Calculated properties

When FeBO3 (R-3c) is measured, the ordered moment is 4.7 μB (for Fe, 77 K). r2SCAN+U predicts that FeBO3 (P21/c) has a maximum spin moment within an atomic sphere of 3.86 Bohr magnetons and an altermagnetic stabilisation energy, min E_other − min E_AM of -1.5 meV per magnetic atom.